DFT results

Calculations on Cu2CTe3 in P-3m1 with r2SCAN+rVV10 yield a volume of the unit cell of 879.8 Å³ and a number of formula units Z of 6. With r2SCAN, we obtain for Ba8SrAu4RuO16 in Cm a volume of the unit cell (60 atoms) of 1047 Å³. Calculations on SrMgAg in Pnma with PBE yield a volume of the unit cell (Z = 4) of 339.5 Å³. With r2SCAN, we obtain for In3C2F in P1 a volume of the unit cell (24 atoms) of 482.9 Å³.